{"formula": "CdSb2", "sg": "I4122", "xc": "r²SCAN+rVV10", "volume of the unit cell (Z = 4) [Å³]": 377.8, "volume per atom [Å³]": 31.48}
{"formula": "Ba2ZrSnO6", "sg": "P4/mmm", "xc": "SCAN", "cell volume V [Å³]": 144.7, "number of atoms in the cell": 10}
{"formula": "NiSi2P3", "sg": "Imm2", "xc": "PET-OMat-S (machine-learned potential)", "conventional cell volume [Å³]": 209.1, "number of atoms in the cell": 12}
{"formula": "MnBr2", "sg": "P-3m1", "xc": "r²SCAN+U+rVV10", "cell volume (3 atoms) [Å³]": 80.61}